[GGA-PBEsol] CaY2CrO6 (R-3): magnetic moment per atom = 0.20 μB per atom
[r²SCAN] Ni4Au2Si7 (#12): magnetic moment per atom = 0.00 μB per atom
[r²SCAN] LiBiSe2 (P-3m1): magnetic moment per atom = 0.00 μB per atom
[r²SCAN] Li5Fe3S6 (#8): magnetic moment per atom = 0.00 μB per atom
[r²SCAN] NbRuSi (Ima2): magnetic moment per atom = 0.00 μB per atom
[r²SCAN] rock-salt scandium antimonide (#225): magnetic moment per atom = 0.00 μB per atom
[HSE] GaAlN2 (Pmn21): magnetic moment per atom = 0.00 μB per atom
[r²SCAN] TaGaAl2 (#139): magnetic moment per atom = 0.00 μB per atom
[r2SCAN+rVV10] LaMgPd2 (#225): magnetic moment per atom = 0.00 μB per atom
[r²SCAN] NaCuPdO4 (#10): magnetic moment per atom = 0.00 μB per atom
[r²SCAN] AgInGeSe4 (#82): magnetic moment per atom = 0.00 μB per atom
[r2SCAN+D4] SiNCl (#59): magnetic moment per atom = 0.00 μB per atom